PW91 gives TiSi2O6 (C222) a volume of the unit cell (18 atoms) of 288.0 Å³. optB88-vdW predicts that triclinic Pt2AlAuF12 (P-1) has a volume of the unit cell of 208.7 Å³ and a number of atoms in the cell of 16. PBE predicts that rhombohedral Nb2LiNaO6 (R32) has a volume of the unit cell (hexagonal axes) of 347.1 Å³ and a number of formula units Z of 3. PET-MAD-S 1.6 (machine-learned potential) predicts that tetragonal ZnZr2 (I4/mmm) has a volume of the unit cell (6 atoms) of 122.2 Å³.